Simulation summary

| formula | symmetry | case | lab value | functional | remark | result |
|---|---|---|---|---|---|---|
| monoclinic Ba₂BiTaO₆ | - | (111) surface, outermost layer O, subsurface O and O, from the bulk band edges | - | DFT-r2SCAN | - | surface ionization energy 4.89 eV |
| tetragonal BaNd₂PtO₅ | P4/mbm, No. 127 | calculated at 300 K | - | DFT-r2SCAN | - | frequency below which heat is carried (50%) 56 cm-1; frequency below which heat is carried (90%) 301 cm-1 |
| monoclinic Rb₂Cu₂Si₈O₁₉ | P2₁/m, No. 11 | - | - | r2SCAN+U | - | net moment 0.00 μB per atom |
| NbNi9Ga2 | P4/mmm | - | - | DFT-r2SCAN | - | theoretical band gap 0.00 eV |
| tetragonal Y₅NiIr₄ | P4/mmm, No. 123 | - | - | DFT-r2SCAN | - | wavelength (dip in reflectance) 450 nm; reflectance (dip in reflectance) 32 % |
| rutile niobium dioxide | - | - | formation enthalpy -797 kJ/mol (rutile type) | DFT-r2SCAN | - | energy of formation -2.80 eV per atom |
| cubic Ba₄SrNb₃O₁₂ | Im3̄m, No. 229 | - | - | DFT-r2SCAN | - | colour CIELAB (L*) 42; colour CIELAB (a*) -1; colour CIELAB (b*) -5; colour CIELAB (C*) 5 |
| monoclinic KLaTiS₄ | P2₁/m, No. 11 | - | - | r2SCAN+rVV10 shifted to the HSE06 gap | - | refractive index at 589 nm (nearly perpendicular to the ab plane) 2.36; refractive index at 589 nm (along b) 2.45; refractive index at 589 nm (at 3° from a) 2.54 |
| CsBaPSe4 | P21/m | - | - | r2SCAN+rVV10 | - | field gradient Vzz (Cs) -6.52 ×10²¹ V/m²; field gradient's asymmetry (Cs) 0.46; quadrupole coupling size (Cs) 0.540 MHz; highest NQR line (Cs) 0.113 MHz; field gradient Vzz (Ba) -6.33 ×10²¹ V/m²; field gradient's asymmetry (Ba) 0.37 |
| orthorhombic TiTaB₂ | Amm2, No. 38 | - | - | DFT-r2SCAN | - | resistivity times mean free path along worst axis 17.5 ×10⁻¹⁶ Ω m² |
| a-SiBaBOxNy (Si:Ba:B = 53:31:16, O:N = 62:38) | - | - | - | r2SCAN+rVV10 | a learned potential made the glass | longitudinal speed of sound 4.75 km/s; transverse speed of sound 2.58 km/s |
| hexagonal RbPbIO₆ | P6₃22, No. 182 | - | - | DFT-r2SCAN | - | elastic constant (C11) 128 GPa; elastic constant (C12) 78.9 GPa; elastic constant (C13) 17.5 GPa; elastic constant (C33) 38.9 GPa; elastic constant (C44) 13.2 GPa |
| monoclinic Au₆Zn₃Ga | P2₁/m, No. 11 | - | - | DFT-r2SCAN | - | states at the Fermi level 0.26 per eV per atom |
| beta1-Cu₃Al | - | - | - | DFT-r2SCAN | - | vibrational free energy (50 K) 34 meV/atom; vibrational free energy (100 K) 30 meV/atom; vibrational free energy (200 K) 12 meV/atom; vibrational free energy (298 K) -17 meV/atom; vibrational free energy (600 K) -146 meV/atom; vibrational free energy (1000 K) -378 meV/atom |
| triclinic AuSeO₃ | P1̄, No. 2 | calculated at 300 K | - | r2SCAN+rVV10 | - | lattice thermal conductivity (a) 4.9 W/(m K); lattice thermal conductivity (b) 1.6 W/(m K); lattice thermal conductivity (c) 3.3 W/(m K) |
| ramsdellite manganese dioxide | Pnma, No. 62 | - | - | r2SCAN+U | - | mean electron mass 3.10 electron masses |
| monoclinic SrSc₃As₃ | C2/m, No. 12 | - | - | DFT-r2SCAN | the magnetic order is undecided | largest atomic moment 0.12 μB; magnetisation 0.01 T; size of the spin polarisation at Fermi level 13 %; lead of parallel spins over the best other order 3 meV per magnetic atom |
| Ca2SnGeTe4 | Cm | - | - | r2SCAN+rVV10 | - | energy of formation -1.02 eV per atom |
| orthorhombic MnVO₄ | Pnma, No. 62 | - | - | r2SCAN+U | - | shear modulus 39 GPa; Young's modulus 101 GPa |
| tetragonal CeSnOS₂ | P4/nmm, No. 129 | - | - | DFT-r2SCAN | - | resistivity times mean free path along worst axis 226 ×10⁻¹⁶ Ω m²; spin polarisation of current -54 % |
| tetragonal La₂VAsO₈ | I4̄m2, No. 119 | - | - | PET-MAD-S 1.6 (machine-learned potential) | - | bulk modulus 109 GPa |
| Cu3Ti2Ta2O12 | C2/m | - | - | DFT-r2SCAN | - | bulk modulus 233 GPa |
| trigonal SrZn₂F₆ | P3̄1m, No. 162 | - | - | DFT-r2SCAN | - | theoretical least direct gap 5.57 eV |
| triclinic Sr₂Sc₂B₄O₁₁ | P1̄, No. 2 | - | - | DFT-r2SCAN | - | volume 10.9 Å³ per atom |